Computed values

## Zr2TiO6 in P42/mnm, at 300 K
r2SCAN results
ω at 50% κ_ph accumulation (100 nm grains): 119 cm^-1
ω at 90% κ_ph accumulation (100 nm grains): 291 cm^-1

## TiFe4Si3 in P4/mmm, no. 123, neutral vacant Si site (site 3 of 3), 32-atom supercell, elemental reference states
r2SCAN results
defect formation energy: 3.04 eV

## NiSiTe in Pca2_1, no. 29
r2SCAN results
electric field gradient V_zz at Ni: -2.35 ×10²¹ V/m²
EFG asymmetry (Ni): 0.75
magnitude of the Ni quadrupole coupling constant: 9.21 MHz
frequency of the uppermost Ni NQR line: 5.02 MHz
electric field gradient V_zz at Si: 4.11 ×10²¹ V/m²
EFG asymmetry (Si): 0.24

## ThPoO in P4/nmm, no. 129
r2SCAN+rVV10 results
computed smallest same-k valence-to-conduction gap with SOC: 0.18 eV